DFT results

monoclinic Ga7BN8 in Cm, Cr(Ga) defect, 4b site (0.34, 0.24, 0.17), under growth conditions most favorable to the defect
functional: r²SCAN with HSE06 band edges
formation energy with Fermi level at valence band top (charge +3): -1.75 eV
formation energy with Fermi level at valence band top (charge +2): -1.38 eV
formation energy with Fermi level at valence band top (charge +1): -0.58 eV
formation energy with Fermi level at valence band top (charge 0): 1.31 eV
formation energy with Fermi level at valence band top (charge -1): 4.34 eV
formation energy with Fermi level at valence band top (charge -2): 8.21 eV

MgMn2O3 in C2/m
functional: DFT (r2SCAN)
density: 4.835 g/cm³
mean distance to the nearest neighbour: 2.146 Å
lattice constant a: 5.349 Å
lattice constant b: 9.263 Å
lattice constant c: 5.357 Å
β of the conventional cell: 109.5 °

tetragonal YZrAs in P4/nmm
functional: DFT-PBEsol
volume: 21.6 Å³/atom

BaSr3Ir in P21
functional: r²SCAN+rVV10
mean Bader charge (Ba): 0.65 e
mean Bader charge (Sr): 0.72 e
mean Bader charge (Ir): -2.79 e

YMnIn5 in P4/mmm
functional: r²SCAN+SOC
orbital moments (spins along c, Y): -0.003 μB

(C10H10N2I)(PF6) in C2/m
functional: r²SCAN+rVV10
calculated least direct gap: 3.80 eV
calculated band gap with spin-orbit coupling: 3.69 eV

orthorhombic BaCoN in Pnma
functional: DFT (r2SCAN)
mean Bader charge (Ba): 1.32 e
mean Bader charge (Co): 0.21 e
mean Bader charge (N): -1.53 e

Tl2PtCl6(110)/KO(010) heterointerface
functional: r²SCAN+rVV10 with HSE06 band edges
valence offset (film less substrate): -1.31 eV
conduction offset (film less substrate): -2.99 eV

Mg6SiO8 in Fm-3m
functional: DFT (r2SCAN)
bulk modulus: 159 GPa

glassy ZnWOx (Zn:W = 80:20)
functional: r²SCAN+rVV10
remark: a learned potential made the glass
Cahill-Pohl minimum thermal conductivity at 300 K: 0.78 W/(m K)
Cahill-Pohl minimum thermal conductivity at high temperature: 0.84 W/(m K)
longitudinal speed of sound: 4.21 km/s
transverse speed of sound: 2.07 km/s

CsK6NaGe6Si2 in Pa-3
functional: HSEsol
calculated least direct gap: 2.18 eV
density: 2.84 g/cm³

double perovskite Sr2DyNbO6
functional: DFT (r2SCAN)
energy of formation: -3.40 eV/atom

tetragonal Sc5MgGa4 in P4/mmm
functional: DFT (r2SCAN)
plasma frequency: 2.96 eV
rms Fermi velocity: 3.57 ×10⁵ m/s
resistivity times mean free path: 22.1 ×10⁻¹⁶ Ω m²
lowest plasma frequency: 2.04 eV
highest plasma frequency: 3.33 eV
resistivity times mean free path along best axis: 17.4 ×10⁻¹⁶ Ω m²

tetragonal Mg7InSn2 in I4/mmm
functional: DFT (r2SCAN)
plasma frequency: 3.42 eV
rms Fermi velocity: 7.74 ×10⁵ m/s
resistivity times mean free path: 34.2 ×10⁻¹⁶ Ω m²
lowest plasma frequency: 2.31 eV
highest plasma frequency: 3.85 eV
resistivity times mean free path along best axis: 27.5 ×10⁻¹⁶ Ω m²

monoclinic LaNiAu in C2/m
functional: DFT (r2SCAN)
interband ε2 (0.5 eV): 58
interband ε2 (0.75 eV): 40
interband ε2 (1 eV): 31
interband ε2 (1.25 eV): 29
interband ε2 (1.5 eV): 24
interband ε2 (2 eV): 19

Ba2MgB6O12 in R-3, Be on B's site, in the growth that favours it most
functional: r²SCAN with HSE06 band edges
remark: further charges may be stable
formation energy with Fermi level in mid gap: 0.61 eV